With MACE-MPA-0 (machine-learned potential), we obtain for tetragonal In3PAs2 in #119 a unit cell volume (Z = 2) of 343.5 Å³ and a volume per atom of 28.62 Å³.
Calculations on tetragonal CuAgB2S4 in #82 with DFT-LDA yield a unit cell volume (Z = 2) of 230.3 Å³ and a volume per atom of 14.39 Å³.
Calculations on tetragonal ZrVNbSb in #139 with SevenNet-l3i5 (machine-learned potential) yield a unit cell volume of 306.4 Å³ and a number of formula units Z of 4.
With GGA-PBE, we obtain for tetragonal LaTiO2Te in #123 a unit cell volume (Z = 1) of 94.68 Å³ and a volume per atom of 18.94 Å³.
Calculations on trigonal PrNiSbO6 in #149 with r²SCAN yield a unit cell volume (Z = 1) of 115.1 Å³.
With r2SCAN+U, we obtain for tetragonal FeScTaO5 in #129 a unit cell volume (16 atoms) of 255.4 Å³.
With SCAN+rVV10, we obtain for monoclinic CsHF in #12 a unit cell volume of 261.9 Å³, a number of atoms in the cell of 12 and a volume per atom of 21.82 Å³.
With r²SCAN, we obtain for Hf3SiO8 in P-43m a unit cell volume of 124.9 Å³, a number of atoms in the cell of 12 and a volume per atom of 10.41 Å³.
Calculations on monoclinic Ca4Cu3AuGa2 in #8 with GGA-PBEsol yield a unit cell volume (20 atoms) of 411.9 Å³.
Calculations on tetragonal Ca9W2O9 in #129 with r²SCAN yield a unit cell volume of 1114 Å³ and a number of atoms in the cell of 80.
With GGA-PBE, we obtain for antiperovskite Fe3SnN in Pm-3m a unit cell volume of 59.00 Å³, a number of formula units Z of 1 and a volume per atom of 11.80 Å³.
With GGA-PBEsol, we obtain for CdMg3Zn2O6 in Cm a unit cell volume of 300.9 Å³ and a number of formula units Z of 2.
Calculations on tetragonal YC2 in I4/mmm with SevenNet-0 (machine-learned potential) yield a unit cell volume (Z = 2) of 84.43 Å³ and a volume per atom of 14.07 Å³.
Calculations on cubic MgY3C in #221 with LAK yield a unit cell volume of 127.6 Å³ and a number of formula units Z of 1.
Calculations on orthorhombic Sc2HfCu3 in #65 with r²SCAN yield a unit cell volume of 202.7 Å³, a number of atoms in the cell of 12 and a volume per atom of 16.89 Å³.
With r²SCAN, we obtain for tetragonal neodymium orthovanadate (NdVO4) in #141 a unit cell volume (Z = 4) of 349.0 Å³.
Calculations on triclinic PdS2Br6 in #2 with rev-vdW-DF2 yield a unit cell volume (9 atoms) of 255.5 Å³.
Calculations on orthorhombic Zr4AlIn in #38 with N12 yield a unit cell volume of 253.5 Å³, a number of formula units Z of 2 and a volume per atom of 21.12 Å³.
Calculations on trigonal Ti5HfN6 in #164 with HSE yield a unit cell volume (Z = 1) of 116.4 Å³.
Calculations on monoclinic ZrTiNi4Te6 in #6 with BEEF-vdW yield a unit cell volume of 294.4 Å³, a number of formula units Z of 1 and a volume per atom of 24.54 Å³.
With GGA-PBE, we obtain for table salt (NaCl) a unit cell volume of 185.6 Å³, a number of formula units Z of 4 and a volume per atom of 23.20 Å³.
With HSE06+D3, we obtain for C7H5N in Pc a unit cell volume (26 atoms) of 275.0 Å³.
Calculations on orthorhombic lead disulfide (PbS2) in #58 with HSE yield a unit cell volume of 169.5 Å³ and a number of formula units Z of 2.
Calculations on rhombohedral AlSiP in #160 with DFT-LDA yield a unit cell volume (hexagonal axes) of 364.0 Å³ and a number of atoms in the cell of 18.